First-principles data

amorphous Al34La26Hf25Lu15 oxide / r2SCAN with HSE06's shift (remark: a learned potential made the glass) / theoretical Tauc gap 5.546 eV / index of refraction (n) for 633 nm light 1.936
melt-quenched amorphous Hf₀.₂₈Al₀.₂₁Zr₀.₂₁Te₀.₃O₁.₈₉₅ / r2SCAN with HSE06's shift (remark: a learned potential made the glass) / theoretical Tauc gap 4.258 eV / index of refraction (n) for 633 nm light 2.055
amorphous Ga30Sn6Te64 / r2SCAN with HSE06's shift (remark: a learned potential made the glass; this method failed a lab check: Tauc gap, between like materials) / theoretical Tauc gap 0.789 eV
amorphous Ta34Ge30Ti26Zr10 oxide / r2SCAN with HSE06's shift (remark: a learned potential made the glass) / theoretical Tauc gap 4.43 eV / index of refraction (n) for 633 nm light 2.022
amorphous Hf57Ti23Y20 oxide / r2SCAN with HSE06's shift (remark: a learned potential made the glass) / theoretical Tauc gap 4.378 eV / index of refraction (n) for 633 nm light 2.141
melt-quenched amorphous Ge₀.₂₂Te₀.₂₅Se₀.₅₃ / r2SCAN with HSE06's shift (remark: a learned potential made the glass; this method failed a lab check: Tauc gap, between like materials) / theoretical Tauc gap 1.200 eV
melt-quenched amorphous Ge₀.₃₇As₀.₁₄Te₀.₂₉Se₀.₂ / r2SCAN with HSE06's shift (remark: a learned potential made the glass; this method failed a lab check: Tauc gap, between like materials) / theoretical Tauc gap 0.700 eV